Computed values

HSE06+D3 gives Ca1 Li1 N1 in Pnma, No. 62 a conventional cell volume (Z = 4) of 160.0 Å³.